Calculated properties

SevenNet-l3i5 (machine-learned potential) gives Ta2Ni3PdAu2 (I212121) a unit cell volume (32 atoms) of 467.8 Å³.

r2SCAN+U gives praseodymium europium titanium oxide (PrEuTiO₄) (P2₁/c, No. 14) a volume of the unit cell (28 atoms) of 388.9 Å³.

r2SCAN meta-GGA predicts that FeGa₂ intermetallic (I4/mmm, No. 139) has a unit cell volume (Z = 8) of 373.9 Å³.

r2SCAN meta-GGA gives ScZr7Co16In8 (I4mm) a unit cell volume (64 atoms) of 1000 Å³ and a volume per atom of 15.63 Å³.

HSEsol predicts that MgPd₂Ga intermetallic (Cmcm, No. 63) has a cell volume (16 atoms) of 234.1 Å³.

DFT (PBE) predicts that Cd2ReC2 (Imm2) has a cell volume (Z = 2) of 194.1 Å³.

PET-MAD-S 1.6 (machine-learned potential) gives rocksalt SnSe a unit cell volume of 219.3 Å³ and a number of atoms in the cell of 8.

DFT (PBEsol) predicts that wurtzite InN has a unit-cell volume (Z = 2) of 61.59 Å³.

PET-OMAD-S (machine-learned potential) gives Pb₂SSe (C2/m, No. 12) a cell volume of 432.8 Å³, a number of formula units Z of 4 and a volume per atom of 27.05 Å³.

DFT (PBEsol) predicts that HfTi₃Ni₄Sn₄ intermetallic (P4̄3m, No. 215) has a unit-cell volume of 206.9 Å³ and a number of formula units Z of 1.

HSE06 hybrid DFT gives hafnium titanium palladium antimonide (Hf₂Ti₄PdSb) (Pm, No. 6) a unit cell volume (8 atoms) of 144.8 Å³ and a volume per atom of 18.10 Å³.

r2SCAN+rVV10 predicts that Nb6Mn6BeGe5 (P-62m) has a unit cell volume of 267.8 Å³ and a number of atoms in the cell of 18.